Calculated properties

GaLa2MnO6 (P21/c), at T = 300 K | r2SCAN+U | intragrain lattice thermal conductivity along a for a grain size of 100 nm: 3.3 W m⁻¹ K⁻¹ | single-grain lattice thermal conductivity κl (b axis, 100 nm grain): 3.1 W m⁻¹ K⁻¹ | phonon thermal conductivity in the c direction inside one 100 nm grain: 2.9 W m⁻¹ K⁻¹
Gd2O4Sr (Pnma) | r²SCAN | stiffness coefficient c44: 66.9 GPa | stiffness coefficient c55: 54.5 GPa | stiffness coefficient c66: 54.4 GPa
Bi2OS2 (Cmc21) | r2SCAN with spin–orbit coupling (remark: The undoped crystal's own electrons and holes change the coefficient by 10 μV/K or more up to 10¹⁸ per cm³ at 900 K, and the second set's often at heavier doping and lower temperature too. Those values hang on the gap, and on giving electrons and holes the same relaxation time. r2SCAN usually makes a gap too narrow. HSE06 gives these bands a gap of 1.29 eV) | intrinsic S at 600 K: -202 μV K⁻¹ | intrinsic S at 900 K: -139 μV K⁻¹
BiMg5Y6 (Immm) | r²SCAN | unscreened Drude plasma frequency ħω_p: 2.60 eV | smallest principal Drude plasma energy ħω_p: 2.13 eV | lowest bulk plasmon energy: 11.83 eV | plasmonic quality factor −ε1/ε2 at 633 nm: 0.18 | solar-weighted absorptance of an optically thick sample: 44 % | VLT (10 nm film): 26 %
BiCu3O4 (Pm-3n) | r2SCAN+U | DOS at the Fermi level: 0.23 per eV per atom
HfLa2N2Se2 (I4/mmm) | r2SCAN with spin–orbit coupling (remark: The undoped crystal's own electrons and holes change the coefficient by 10 μV/K or more up to 10¹⁸ per cm³ at 900 K, and the second set's often at heavier doping and lower temperature too. Those values hang on the gap, and on giving electrons and holes the same relaxation time. r2SCAN usually makes a gap too narrow. HSE06 gives these bands a gap of 1.59 eV) | intrinsic S at 600 K: -95 μV K⁻¹ | intrinsic S at 900 K: -63 μV K⁻¹
Au2NiZn (I-4m2) | WC | calculated energy band gap: 0.0 eV
Yb4As3 (I-43d), Sr substituting for Yb, 1 in 16 | HSE06 | electronic density of states near the Fermi level (within about 0.4 eV): 0.526 states/eV per atom